CoAl7MoNb2 [Cm]
functional: r2SCAN
mean distance from the Nb site to its 12 nearest neighbours: 2.796 Å